Computed values

| crystal | method | d_min (film–substrate) [angstrom] | interface dipole (ID) [eV] |
|---|---|---|---|
| Fm-3m TaC(100) on P-1 HfZrO4(001) [baddeleyite (001)], fit 2 | r²SCAN+rVV10 | 2.02 | -0.907 |